DFT results

Ba3Zn2O5 (Cmcm); DFT-r2SCAN; net magnetic moment μ 0.0 μB/atom